DFT results

r²SCAN+rVV10 predicts that SiTeSe (space group P21/c) has a cell volume (Z = 16) of 1496 Å³.
r²SCAN+rVV10 gives Ta5Te2 (space group I4/mmm, No. 139) a cell volume of 296.0 Å³, a number of formula units Z of 2 and a volume per atom of 21.14 Å³.
DFT (r2SCAN) predicts that BaAg2Al3 (space group P6/mmm, No. 191) has a cell volume (6 atoms) of 129.4 Å³ and a volume per atom of 21.57 Å³.
PET-OMat-S (machine-learned potential) predicts that VRuSi (space group F-43m, No. 216) has a cell volume of 186.3 Å³, a number of formula units Z of 4 and a volume per atom of 15.52 Å³.